Computed values

DFT (PBEsol) gives Sc3Pd2 [P4/mmm] a volume of the unit cell of 187.1 Å³ and a number of formula units Z of 2. DFT (PBEsol) gives Ni4TiZr7 [Imma, orthorhombic] a volume of the unit cell of 838.1 Å³, a number of formula units Z of 4 and a volume per atom of 17.46 Å³. r2SCAN meta-GGA gives BiGaO6Te [P312, trigonal] a volume of the unit cell (9 atoms) of 115.6 Å³. HISS+SOC gives AuTiZn2 [P4/mmm, tetragonal] a volume of the unit cell of 62.43 Å³, a number of atoms in the cell of 4 and a volume per atom of 15.61 Å³. r2SCAN meta-GGA predicts that gold monosulfide [C2/m, monoclinic] has a volume of the unit cell of 184.3 Å³ and a number of formula units Z of 4. MACE-MPA-0+D3(BJ) (machine-learned potential) predicts that O4PdSr2 [Pbam, orthorhombic] has a volume of the unit cell of 197.6 Å³ and a number of atoms in the cell of 14. SevenNet-l3i5 (machine-learned potential) predicts that As2Ga3P [Imm2, orthorhombic] has a volume of the unit cell (Z = 2) of 271.8 Å³. r2SCAN meta-GGA gives Th2Os2Si2C [C2/m] a volume of the unit cell of 255.2 Å³, a number of atoms in the cell of 14 and a volume per atom of 18.23 Å³. r2SCAN+rVV10 predicts that Ba2Mn2O8Sr [R-3m, rhombohedral] has a volume of the unit cell (hexagonal axes, Z = 3) of 578.1 Å³ and a volume per atom of 14.82 Å³. mBEEF gives Cd4P2RbSb [R-3m, rhombohedral] a volume of the unit cell (hexagonal axes) of 665.2 Å³ and a number of formula units Z of 3. DFT-LDA gives PtS2Se2Ta [C2/m, monoclinic] a volume of the unit cell of 241.7 Å³ and a number of formula units Z of 2. r2SCAN meta-GGA gives Cd2Be4S3Se3 [P3m1] a volume of the unit cell of 230.7 Å³ and a number of atoms in the cell of 12. r2SCAN meta-GGA predicts that Fe2Hf3Zr4 [P-1, triclinic] has a volume of the unit cell of 180.4 Å³ and a number of atoms in the cell of 9. r2SCAN meta-GGA gives SrAg2BiF8 [P-1] a volume of the unit cell (Z = 1) of 181.0 Å³. r2SCAN+rVV10 gives strontium mononitride [C2/m, monoclinic] a volume of the unit cell (16 atoms) of 336.0 Å³. r2SCAN meta-GGA predicts that N3Nb2Ti2 [Pmma, orthorhombic] has a volume of the unit cell (Z = 2) of 157.4 Å³. r2SCAN meta-GGA gives ZrPo [P63/mmc] a volume of the unit cell (4 atoms) of 104.6 Å³. DFT (PBEsol) predicts that Ni3Si2 [Pnma] has a volume of the unit cell of 229.2 Å³, a number of formula units Z of 4 and a volume per atom of 11.46 Å³. DFT-LDA gives scandium bismuthide [Pm-3m, cubic] a volume of the unit cell (Z = 1) of 47.51 Å³. MACE-MPA-0 (machine-learned potential) gives AlGaIn6O8Pt [F-43m, cubic] a volume of the unit cell of 1036 Å³ and a number of formula units Z of 4. PET-MAD-S 1.6 (machine-learned potential) gives AsIn3Sb2 [P-3m1, trigonal] a volume of the unit cell (Z = 1) of 158.2 Å³. HSE06 hybrid DFT gives Ag2BiBrF4 [C2/m, monoclinic] a volume of the unit cell of 550.1 Å³ and a number of formula units Z of 4. vdW-DF-C09 gives SrHgO2 [R-3m] a volume of the unit cell (hexagonal axes, Z = 3) of 233.6 Å³. r2SCAN meta-GGA predicts that LiNaO4Se [I-4, tetragonal] has a volume of the unit cell (Z = 2) of 205.7 Å³. DFT (PBEsol) gives LaNi2Si2 [P4/nmm, tetragonal] a volume of the unit cell (Z = 2) of 156.9 Å³ and a volume per atom of 15.69 Å³. r2SCAN meta-GGA predicts that AlGa2MnS6 [C2/c, monoclinic] has a volume of the unit cell of 765.6 Å³, a number of atoms in the cell of 40 and a volume per atom of 19.14 Å³. r2SCAN meta-GGA predicts that vanadium(III) oxide [C2/m, monoclinic] has a volume of the unit cell (20 atoms) of 190.1 Å³. r2SCAN meta-GGA predicts that GaMg7 [Pmmn, orthorhombic] has a volume of the unit cell (16 atoms) of 341.1 Å³. HSE06 hybrid DFT predicts that Pd2SbSc [Fm-3m, cubic] has a volume of the unit cell of 282.4 Å³ and a number of atoms in the cell of 16. DFT (PBEsol) predicts that AgBiIn2Ni3 [Cm, monoclinic] has a volume of the unit cell (Z = 2) of 243.9 Å³. N12 gives In6S3Se [Pm, monoclinic] a volume of the unit cell of 247.6 Å³ and a number of formula units Z of 1. r2SCAN meta-GGA predicts that Ce2O8Sr5 [Cmcm, orthorhombic] has a volume of the unit cell (60 atoms) of 1022 Å³.